Calculated properties

1. AlB2-type CaGa<sub>2</sub>: r²SCAN energy above hull (E<sub>hull</sub>) 20 meV/atom, atomization energy per atom 3.17 eV/atom, D(E<sub>F</sub>) 0.45 per eV per atom, unenhanced Sommerfeld coefficient γ 3.21 mJ/(mol K²), density 4.35 g/cm3
2. ScTiAs in P4/nmm: r²SCAN energy above hull (E<sub>hull</sub>) 0.0 meV/atom, atomization energy per atom 4.98 eV/atom, D(E<sub>F</sub>) 0.77 per eV per atom, unenhanced Sommerfeld coefficient γ 5.43 mJ/(mol K²), density 5.20 g/cm3
3. C<sub>2</sub>H<sub>12</sub>FeN<sub>10</sub>O<sub>6</sub> in P-1: r²SCAN+rVV10 energy above hull (E<sub>hull</sub>) 223 meV/atom, atomization energy per atom 4.14 eV/atom, D(E<sub>F</sub>) 0.05 per eV per atom, unenhanced Sommerfeld coefficient γ 4.0 mJ/(mol K²), density 1.96 g/cm3
4. La<sub>3</sub>Al<sub>4</sub>Ge<sub>6</sub> in P-3m1: r²SCAN energy above hull (E<sub>hull</sub>) 3 meV/atom, atomization energy per atom 4.40 eV/atom, D(E<sub>F</sub>) 0.36 per eV per atom, unenhanced Sommerfeld coefficient γ 11.2 mJ/(mol K²), density 5.37 g/cm3
5. MgAuGa5 in P4/mmm: r²SCAN energy above hull (E<sub>hull</sub>) 148 meV/atom, atomization energy per atom 2.80 eV/atom, D(E<sub>F</sub>) 0.36 per eV per atom, unenhanced Sommerfeld coefficient γ 5.95 mJ/(mol K²), density 7.28 g/cm3, ΔE<sub>f</sub> with SOC -0.052 eV/atom
6. MgZrRh<sub>2</sub> in P4/mmm: r²SCAN energy above hull (E<sub>hull</sub>) 29 meV/atom, atomization energy per atom 5.39 eV/atom, D(E<sub>F</sub>) 0.30 per eV per atom, unenhanced Sommerfeld coefficient γ 2.80 mJ/(mol K²), density 8.17 g/cm3
7. Nb<sub>6</sub>W<sub>5</sub>Mn in Immm: r²SCAN energy above hull (E<sub>hull</sub>) 50 meV/atom, atomization energy per atom 6.81 eV/atom, D(E<sub>F</sub>) 0.57 per eV per atom, unenhanced Sommerfeld coefficient γ 16.1 mJ/(mol K²), density 12.72 g/cm3, ΔE<sub>f</sub> with SOC 0.008 eV/atom
8. Ba<sub>2</sub>PtAu in Amm2: r²SCAN energy above hull (E<sub>hull</sub>) 14 meV/atom, atomization energy per atom 4.12 eV/atom, D(E<sub>F</sub>) 0.54 per eV per atom, unenhanced Sommerfeld coefficient γ 5.12 mJ/(mol K²), density 8.78 g/cm3, ΔE<sub>f</sub> with SOC -0.788 eV/atom
9. Ti<sub>6</sub>V<sub>2</sub>Mo in P-1: r²SCAN energy above hull (E<sub>hull</sub>) 43 meV/atom, atomization energy per atom 4.78 eV/atom, D(E<sub>F</sub>) 1.08 per eV per atom, unenhanced Sommerfeld coefficient γ 22.95 mJ/(mol K²), density 5.48 g/cm3
10. Sc<sub>6</sub>NiGe<sub>2</sub> in P-62m: r²SCAN energy above hull (E<sub>hull</sub>) 43 meV/atom, atomization energy per atom 4.68 eV/atom, D(E<sub>F</sub>) 0.66 per eV per atom, unenhanced Sommerfeld coefficient γ 14.04 mJ/(mol K²), density 4.35 g/cm3
11. Ba<sub>4</sub>Ag<sub>3</sub> in R-3m: r²SCAN energy above hull (E<sub>hull</sub>) 40 meV/atom, atomization energy per atom 2.58 eV/atom, D(E<sub>F</sub>) 0.90 per eV per atom, unenhanced Sommerfeld coefficient γ 14.84 mJ/(mol K²), density 5.34 g/cm3
12. Na<sub>4</sub>Pu<sub>3</sub>HfS<sub>8</sub> in R-3m: r²SCAN energy above hull (E<sub>hull</sub>) 18 meV/atom, atomization energy per atom 4.62 eV/atom, D(E<sub>F</sub>) 0.50 per eV per atom, unenhanced Sommerfeld coefficient γ 19.0 mJ/(mol K²), density 5.71 g/cm3, ΔE<sub>f</sub> with SOC -1.847 eV/atom